When BaY4Si5O17 (P2_1/m) is calculated with HSE, the volume of the unit cell (54 atoms) is 723.6 Å³ and the volume per atom is 13.40 Å³.
We ran LDA on V3Mo (Fm-3m) and found that its volume of the unit cell is 209.7 Å³ and its number of atoms in the cell is 16.
When TaSn4S6Se4 (P3m1) is calculated with r2SCAN+D3(BJ), the volume of the unit cell (15 atoms) is 352.4 Å³ and the volume per atom is 23.49 Å³.
We ran PET-OMat-S (machine-learned potential) on Ti2PN (P4/mmm) and found that its volume of the unit cell is 50.91 Å³ and its number of atoms in the cell is 4.